In5P3Sb2 (R3m, #160)
functional: MS0
cell volume (hexagonal axes): 879.9 Å³
number of formula units Z: 3

L21 Co2MnGe
functional: MACE-MPA-0 (machine-learned potential)
cell volume (16 atoms): 188.8 Å³
volume per atom: 11.80 Å³

Sn5Ra (P6/mmm, #191)
functional: r²SCAN
cell volume: 189.7 Å³
number of formula units Z: 1

Li8Ge (I4/mmm, #139)
functional: OFR2
cell volume (18 atoms): 310.9 Å³

CuCaO2 (C2/m, #12)
functional: r2SCAN+U
cell volume: 97.12 Å³
number of formula units Z: 2

Ga5InP3Sb3 (P3m1, #156)
functional: PET-MAD-S 1.6 (machine-learned potential)
cell volume: 303.9 Å³
number of formula units Z: 1

MgMo2Se7 (P1)
functional: r2SCAN+rVV10
cell volume (80 atoms): 1838 Å³

WO3 (P-421c, #114)
functional: r2SCAN+rVV10
cell volume (Z = 8): 412.5 Å³

InYS2 (P-3m1, #164)
functional: optB86b-vdW
cell volume: 102.6 Å³
number of formula units Z: 1

CrSi (P63/mmc)
functional: PBE
cell volume: 69.42 Å³
number of formula units Z: 2

Al6CuTi (Fm-3m, #225)
functional: LDA
cell volume (32 atoms): 469.0 Å³

Sn2ZrSe4Te2 (P3m1, #156)
functional: r2SCAN+rVV10+SOC
cell volume: 251.9 Å³
number of atoms in the cell: 9
volume per atom: 27.99 Å³